Calculations on Li2AgF6 (C2/m) with r²SCAN yield a max. atomic moment of 0.40 μ_B, a spontaneous magnetization of 0.00 T and an E(lowest non-FM order) − E(FM) of -10 meV per magnetic atom.
With r2SCAN+rVV10, we obtain for Im-3m Nb(110) grown on P6₃/m Nb₃S₄(10-10) a work of separation W_sep of 3.34 J/m^2, a shortest nearest-neighbour distance across the interface of 2.50 Å and a CPD of -0.49 eV.